DFT results

RbMnTe2 (I-4m2) / DFT-PBEsol / total magnetic moment: 4.0 μB per formula unit
LaMgFeH5 (Imm2) / DFT (r2SCAN) / total magnetic moment: 0.00 μB per formula unit
BeCu4O6 (R-3m) / optB88-vdW (remark: doubtful) / total magnetic moment: 0.00 μB per formula unit
MoSn2S4Se2 (C2/m) / rev-vdW-DF2 (remark: another spin order may be lower) / total magnetic moment: 0.87 μB per formula unit
TiCoNi2 (P4/mmm) / DFT (r2SCAN) / total magnetic moment: 0.81 μB per formula unit
RbDyZnTe3 (Cmcm) / DFT (r2SCAN) (remark: 4f moments left out) / total magnetic moment: 0.00 μB per formula unit
PbS3 (Aea2) / r2SCAN+rVV10 / total magnetic moment: 0.00 μB per formula unit
CdNiSi2O6 (C2/c) / DFT-PBE (remark: other calculations of this phase find no net moment) / total magnetic moment: 2.0 μB per formula unit
Ba8La (I4/mmm) / DFT (r2SCAN) / total magnetic moment: 1.16 μB per formula unit
CsPd3HgO2 (R-3m) / DFT (r2SCAN) / total magnetic moment: 0.00 μB per formula unit
Sr4Cr6MoO16 (C2) / DFT (r2SCAN) / total magnetic moment: 0.00 μB per formula unit
PdPtZn2 (P4/mmm) / DFT-PBEsol / total magnetic moment: 0.00 μB per formula unit
Ti8MnAl2 (Immm) / DFT (r2SCAN) / total magnetic moment: 0.00 μB per formula unit
SrTlMnO3 (Cmce) / DFT (r2SCAN) (remark: another spin order may be lower) / total magnetic moment: 4.00 μB per formula unit
NbMoSeTe3 (P3m1) / rVV10 (remark: doubtful: two programs disagree under rVV10; another spin order may be lower) / total magnetic moment: 0.55 μB per formula unit
VSn2 (P6_222) / DFT (LDA) / total magnetic moment: 0.07 μB per formula unit